Simulation summary

## LaHfNi2 (space group P4/mmm)
r²SCAN results
states at the Fermi level per eV per atom of its element (La 5d): 0.98
states at the Fermi level per eV per atom of its element (La 4f): 0.13
states at the Fermi level per eV per atom of its element (Hf 5d): 0.72
states at the Fermi level per eV per atom of its element (Ni 3d): 0.43